Simulation summary

Calculations on CuSc5S8 (space group F-43m) with r2SCAN yield a vibrational contribution to the entropy at 50 K of 28 J/(mol K), a vibrational contribution to the entropy at 100 K of 105 J/(mol K), a vibrational contribution to the entropy at 200 K of 265 J/(mol K), a vibrational contribution to the entropy at 298 K of 384 J/(mol K), a vibrational contribution to the entropy at 600 K of 613 J/(mol K) and a vibrational contribution to the entropy at 1000 K of 790 J/(mol K).